Task: estimate the r2SCAN+rVV10 result for U(BH4)4 (Cmcm).
Answer: absolute local spin moment on U including SOC 1.60 μ_B and total ms (with SOC) 1.93 μB per formula unit